Computed values

crystal & symmetry & system & functional & remark & result & experimental value \\
\hline
monoclinic Pa$_{2}$LiCs$_{3}$Se$_{6}$ & C2/m & - & r2SCAN+rVV10 & - & mean electron effective mass 2.10 m_e & - \\
tetragonal Al$_{3}$AgAs$_{2}$Te$_{2}$ & P$\bar{4}$m2 & - & Boltzmann equation in r2SCAN+rVV10 & - & share of the lattice thermal conductivity that is tunnelling between modes in r2SCAN with dispersion forces at 300 K 3.30 %; mean width of the phonons, as a share of their frequency, in r2SCAN with dispersion forces at 300 K 2.0 % & - \\
tetragonal MgAg$_{2}$GeS$_{4}$ & I$\bar{4}$ & Ge-on-Mg antisite & r2SCAN with HSE06 band edges & further charges may be stable & zero phonon line (electron capture at charge +1) 1.33 eV; relaxation energy (electron capture at charge +1) 0.56 eV; mean phonon energy (electron capture at charge +1) 29 meV; classical barrier to nonradiative capture (electron capture at charge +1) 0.26 eV; emission peak if radiative (electron capture at charge +1) 0.76 eV; emission width at 300 K (electron capture at charge +1) 0.42 eV & - \\
orthorhombic Pd$_{3}$Y$_{2}$Si$_{5}$ & Ibam & - & DFT (r2SCAN) & - & states at the Fermi level 0.24 per eV per atom & - \\
hexagonal ZnS & P6$_{2}$22 & - & HSE06+D3 & - & theoretical band gap 2.89 eV & ZnS (phase not stated): band gap = 3.6 eV (300 K) \\
hexagonal EuKP$_{3}$O$_{9}$ & P$\bar{6}$c2 & - & DFT (r2SCAN) & - & electron density of states mass 0.34 m_e; effective density of conduction states at 300 K 4.9e+18 per cm³; distance to the next conduction band of its spin 1.07 eV; distance to the conduction bottom of the other spin 0.11 eV; hole density of states mass 35 m_e; effective density of valence states at 300 K 5.2e+21 per cm³ & - \\
orthorhombic RuCoLa & Imma & - & DFT (r2SCAN) & - & plasma frequency 3.31 eV; rms Fermi velocity 3.51 ×10⁵ m/s; resistivity times mean free path 17.1 ×10⁻¹⁶ Ω m²; lowest plasma frequency 2.68 eV; highest plasma frequency 3.67 eV; resistivity times mean free path along best axis 14.2 ×10⁻¹⁶ Ω m² & - \\
chalcopyrite-type CuPN$_{2}$ & - & (102)-oriented surface & DFT (r2SCAN) & - & surface energy 1.65 J/m2 & - \\
triclinic Pu$_{3}$Ce$_{4}$O$_{12}$ & P$\bar{1}$ & - & r2SCAN+U & - & volume 15.5 Å³/atom & - \\
Ag6MgF12 & R-3 & - & DFT (r2SCAN) & may be too low, without LO-TO splitting & highest phonon frequency 466 cm-1 & - \\
monoclinic C$_{15}$H$_{20}$BrNO$_{3}$ & P2$_{1}$ & - & r2SCAN+rVV10 shifted to the HSE06 gap & - & refractive index at long wavelengths 1.68; electronic permittivity 2.83; refractive index at 589 nm 1.71; birefringence at long wavelengths 0.206; birefringence at 589 nm 0.230; Abbe number 33 & - \\
film of GeS(100) [Pnma] on LaP(100) [Fm$\bar{3}$m] & - & - & r2SCAN+rVV10 & - & work of separation 0.912 J/m²; shortest distance across 2.54 Å; interface dipole 0.769 eV & - \\
orthorhombic NiMn$_{3}$P$_{2}$ & Pmc2$_{1}$ & - & r2SCAN+DMFT at 600 K with a fixed double counting, paramagnetic & - & paramagnet's gap by DMFT 0.0 eV; largest instantaneous local moment along one axis by DMFT 3.29 μB; lasting local moment by DMFT 3.01 μB & - \\
monoclinic GaHg$_{2}$NaF$_{8}$ & P2/m & - & hybrid DFT (HSE06) & - & theoretical least direct gap 3.87 eV; theoretical band gap with spin-orbit coupling 3.76 eV; theoretical least direct gap with spin-orbit coupling 3.76 eV & - \\
beta-Si$_{3}$N$_{4}$ & - & Mg-Ge pair (Mg$_{Si}$–Ge$_{Si}$) & DFT (r2SCAN) & Ge_Si–Mg_Si(-4) has rearranged away from the named sites; some electrons of Ge_Si–Mg_Si(-4) may be the host's own; Ge_Si–Mg_Si(-4) may not be converged & metastable transition level above valence band (-3/-4) 3.58 eV & - \\
monoclinic PtRb$_{6}$Ge$_{2}$O$_{2}$S$_{6}$ & P2$_{1}$/c & - & the Bethe-Salpeter equation (on r2SCAN's bands) & - & binding energy of the lowest singlet exciton by the Bethe-Salpeter equation 1.458 eV; height of the lowest singlet exciton above the lowest triplet 393.6 meV; best-polarised oscillator strength of the first bright exciton 0.4 per nm³; total oscillator strength of the first bright exciton 0.14 per nm³; separation of the lowest singlet from the first that isn't dark 1105 meV; height of the first bright exciton above the lowest singlet 1438 meV & - \\
orthorhombic U$_{3}$Rb$_{4}$O$_{10}$ & Cmmm & - & hybrid DFT (HSE06) & - & theoretical least direct gap 2.84 eV & - \\
monoclinic RbH$_{2}$PO$_{4}$ & P2$_{1}$/c & - & r2SCAN+SOC & - & valence spin splitting 0.00 meV; valence spin splitting coefficient α 0.00 eV Å; conduction spin splitting 0.00 meV; conduction spin splitting coefficient α 0.00 eV Å & - \\
rhombohedral MoVS$_{2}$Se$_{2}$ & R3m & -0.8% equibiaxial strain in (0001) & HSE06+D3(BJ) & - & largest spin moment on one atom 1.169 μB & - \\
rhombohedral Al$_{3}$GaZr$_{2}$ & R$\bar{3}$m & - & r2SCAN+SOC & - & volume 17.3 Å³/atom & - \\
triclinic C$_{14}$H$_{12}$N$_{2}$O$_{4}$ & P$\bar{1}$ & at a pressure of 6 GPa & sX-LDA & - & theoretical smallest direct gap 2.958 eV & - \\
CaMn6P4 & P-6m2 & - & DFT (r2SCAN) & - & unscreened plasma energy of free electrons 2.17 eV; lowest plasmon 18.39 eV; sunlight absorbed by an opaque piece 51 %; daylight through a 10 nm film 29 %; mean interband ε2 from 800 to 2500 nm 26 & - \\
rhombohedral GaCr$_{2}$N & R3m & - & MACE-MPA-0 (machine-learned potential) & - & lowest optical phonon at the zone centre (negative if imaginary) 97.85 cm⁻¹ & - \\
monoclinic Zn$_{2}$SrCs$_{2}$Se$_{4}$ & C2/m & - & GW (G0W0@r2SCAN) & - & theoretical band gap 3.35 eV & - \\
monoclinic ZnGaInO$_{4}$ & P2/m & N-F pair (N$_{O}$–F$_{O}$), compositionally ordered alloy & DFT (r2SCAN) & the host may rearrange around N_O(+2) & binding energy (positive if they attract) (F_O(+1) + N_O(+2) → F_O–N_O(+3)) -0.67 eV & - \\
monoclinic IrNa$_{2}$Rb$_{2}$O$_{4}$ & P2$_{1}$/c & - & DFT (r2SCAN) & - & shear modulus 19.2 GPa; Young's modulus 50.7 GPa; Poisson ratio 0.32; density 5.18 g/cm³; hydrostatic bulk modulus 48.1 GPa; universal anisotropy index 2.0 & - \\
Au2ZnCl4 & I-42m & - & EV93 & - & mean electron effective mass 0.34 m_e & - \\
monoclinic NaGaS$_{2}$O$_{8}$ & C2/m & - & hybrid DFT (HSE06) & - & theoretical band gap 6.57 eV & - \\
tetragonal GaInSbP & P4/nmm & cell parameters taken from InGaSbAs & HISS & - & theoretical band gap 0.00 eV & - \\
tetragonal ZnPd$_{2}$FeP & P4/nmm & double counting: fixed, bands: pbesol, kelvin: 600 & PBEsol+DMFT at 600 K with a fixed double counting & - & magnetic ions' share of the states at the poorer edge of the gap by DMFT, taken as 0 if there is no gap or a wide band sets it 0.00 % & - \\
tetragonal ZrRb$_{2}$IBr$_{5}$ & I4mm & - & r2SCAN+rVV10 & - & formation energy -1.78 eV/atom & - \\
trigonal Mg$_{2}$BaSb$_{2}$ & P$\bar{3}$m1 & T/K = 600 & r2SCAN+rVV10 & - & lattice thermal conductivity 3.3 W/(m K); isotopically pure lattice thermal conductivity 3.4 W/(m K); lattice thermal conductivity in 100 nm grains 2.5 W/(m K); lattice thermal diffusivity 2.6 mm²/s; isochoric heat capacity 1.27 MJ/(m³ K); heat capacity weighted anharmonic linewidth percent of frequency 2.0 & - \\